Calculated properties

ZrSi2 [Fddd] was studied in r2SCAN, where its field gradient Vzz (Zr) equals 2.96 ×10²¹ V/m², its field gradient's asymmetry (Zr) equals 0.42, its quadrupole coupling size (Zr) equals 12.6 MHz, its highest NQR line (Zr) equals 3.66 MHz, its field gradient Vzz (Si) equals -4.04 ×10²¹ V/m² and its field gradient's asymmetry (Si) equals 0.24.
Within r2SCAN, Cu6ZnO8 [Fm-3m] is found to have a field gradient Vzz (Cu) of 1.72 ×10²¹ V/m², a field gradient's asymmetry (Cu) of 0.08, a quadrupole coupling size (Cu) of 9.17 MHz, a highest NQR line (Cu) of 4.59 MHz, a field gradient Vzz (Zn) of 1.11 ×10²¹ V/m² and a field gradient's asymmetry (Zn) of 0.30.
LaCo2AsN [Cmcm] was studied in r2SCAN, where its field gradient Vzz (N) equals 1.36 ×10²¹ V/m², its field gradient's asymmetry (N) equals 0.25, its quadrupole coupling size (N) equals 0.674 MHz and its highest NQR line (N) equals 0.547 MHz.
VNi15Cu4 [P4/mmm] was studied in r2SCAN, where its field gradient Vzz (V) equals -0.18 ×10²¹ V/m², its field gradient's asymmetry (V) equals 0.00, its quadrupole coupling size (V) equals 0.226 MHz and its highest NQR line (V) equals 0.048 MHz.
Within r2SCAN, La2WO6 [Pbca] is found to have a field gradient Vzz (W) of 32.3 ×10²¹ V/m² and a field gradient's asymmetry (W) of 0.99.
Within r2SCAN, Ni3RuAl4 [P4/mmm] is found to have a field gradient Vzz (Ru) of 5.76 ×10²¹ V/m², a field gradient's asymmetry (Ru) of 0.00, a quadrupole coupling size (Ru) of 64.1 MHz and a highest NQR line (Ru) of 19.2 MHz.
Within r2SCAN, LaTi2Ga4 [I4/mmm] is found to have a field gradient Vzz (La) of 7.74 ×10²¹ V/m², a field gradient's asymmetry (La) of 0.00, a quadrupole coupling size (La) of 38.6 MHz, a highest NQR line (La) of 8.26 MHz, a field gradient Vzz (Ti) of -1.22 ×10²¹ V/m² and a field gradient's asymmetry (Ti) of 0.00.
Cs3Pb2I4Cl3 [Imm2] was studied in r²SCAN+rVV10, where its field gradient Vzz (Pb) equals 7.92 ×10²¹ V/m² and its field gradient's asymmetry (Pb) equals 0.12.
Within r2SCAN, Cu2AuSi [Pnma] is found to have a field gradient Vzz (Cu) of 1.02 ×10²¹ V/m², a field gradient's asymmetry (Cu) of 0.55, a quadrupole coupling size (Cu) of 5.42 MHz, a highest NQR line (Cu) of 2.84 MHz, a field gradient Vzz (Si) of 2.81 ×10²¹ V/m² and a field gradient's asymmetry (Si) of 0.79.
V4SiAs2 [I4/mcm] was studied in r2SCAN, where its field gradient Vzz (As) equals 4.98 ×10²¹ V/m², its field gradient's asymmetry (As) equals 0.55, its quadrupole coupling size (As) equals 37.5 MHz and its highest NQR line (As) equals 19.7 MHz.
TaZn5 [Cmmm] was studied in r2SCAN, where its field gradient Vzz (Ta) equals 4.15 ×10²¹ V/m², its field gradient's asymmetry (Ta) equals 0.85, its quadrupole coupling size (Ta) equals 318 MHz and its highest NQR line (Ta) equals 62.8 MHz.
Mg6MnRh5 [Cmmm] was studied in r2SCAN, where its field gradient Vzz (Mn) equals 2.29 ×10²¹ V/m², its field gradient's asymmetry (Mn) equals 0.38, its quadrupole coupling size (Mn) equals 18.2 MHz and its highest NQR line (Mn) equals 5.33 MHz.
Within r2SCAN, Zr2CuGe [P21/m] is found to have a field gradient Vzz (Cu) of -1.19 ×10²¹ V/m², a field gradient's asymmetry (Cu) of 0.89, a quadrupole coupling size (Cu) of 6.35 MHz, a highest NQR line (Cu) of 3.56 MHz, a field gradient Vzz (Ge) of -0.87 ×10²¹ V/m² and a field gradient's asymmetry (Ge) of 0.49.
Y4Sb3Te [Pm-3m] was studied in r²SCAN+rVV10, where its field gradient Vzz (Sb) equals -1.94 ×10²¹ V/m², its field gradient's asymmetry (Sb) equals 0.00, its quadrupole coupling size (Sb) equals 25.5 MHz, its highest NQR line (Sb) equals 7.64 MHz and its field gradient Vzz (Te) equals 0.00 ×10²¹ V/m².
Within r²SCAN+U, SnV2WO8 [Cmmm] is found to have a field gradient Vzz (Sn) of -18.4 ×10²¹ V/m², a field gradient's asymmetry (Sn) of 0.39, a field gradient Vzz (V) of -8.87 ×10²¹ V/m², a field gradient's asymmetry (V) of 0.01, a quadrupole coupling size (V) of 11.1 MHz and a highest NQR line (V) of 2.39 MHz.
Cu2InSn2 [C2/c] was studied in r2SCAN, where its field gradient Vzz (Cu) equals -2.72 ×10²¹ V/m², its field gradient's asymmetry (Cu) equals 0.13, its quadrupole coupling size (Cu) equals 14.5 MHz, its highest NQR line (Cu) equals 7.25 MHz, its field gradient Vzz (In) equals 15.1 ×10²¹ V/m² and its field gradient's asymmetry (In) equals 0.14.
C12H7CuF5N [P-1] was studied in r²SCAN+rVV10, where its field gradient Vzz (N) equals -5.68 ×10²¹ V/m², its field gradient's asymmetry (N) equals 0.04, its quadrupole coupling size (N) equals 2.81 MHz, its highest NQR line (N) equals 2.13 MHz, its field gradient Vzz (Cu) equals -15.4 ×10²¹ V/m² and its field gradient's asymmetry (Cu) equals 0.09.
Within r2SCAN, NbP4O12 [C2/c] is found to have a field gradient Vzz (Nb) of 6.27 ×10²¹ V/m², a field gradient's asymmetry (Nb) of 0.05, a quadrupole coupling size (Nb) of 48.5 MHz and a highest NQR line (Nb) of 8.09 MHz.
Within r2SCAN, MnNi6Al5 [Cmmm] is found to have a field gradient Vzz (Mn) of -0.34 ×10²¹ V/m², a field gradient's asymmetry (Mn) of 0.48, a quadrupole coupling size (Mn) of 2.69 MHz and a highest NQR line (Mn) of 0.774 MHz.
Pt2PdIn [I-4m2] was studied in r2SCAN, where its field gradient Vzz (Pd) equals 4.98 ×10²¹ V/m², its field gradient's asymmetry (Pd) equals 0.00, its quadrupole coupling size (Pd) equals 79.5 MHz, its highest NQR line (Pd) equals 23.9 MHz, its field gradient Vzz (In) equals -0.94 ×10²¹ V/m² and its field gradient's asymmetry (In) equals 0.00.
Sr2GaSi3 [Fmmm] was studied in r2SCAN, where its field gradient Vzz (Ga) equals -1.31 ×10²¹ V/m², its field gradient's asymmetry (Ga) equals 0.10, its quadrupole coupling size (Ga) equals 5.42 MHz and its highest NQR line (Ga) equals 2.71 MHz.
BiSnO2F [P2_1/m] was studied in r2SCAN, where its field gradient Vzz (F) equals -3.97 ×10²¹ V/m² and its field gradient's asymmetry (F) equals 0.28.
Ba2CeYO5 [Cmc21] was studied in r²SCAN+U, where its field gradient Vzz (Y) equals 10.5 ×10²¹ V/m² and its field gradient's asymmetry (Y) equals 0.11.
Within r²SCAN+U, Fe2(TeO3)3 [Pnma] is found to have a field gradient Vzz (Fe) of -2.48 ×10²¹ V/m² and a field gradient's asymmetry (Fe) of 0.14.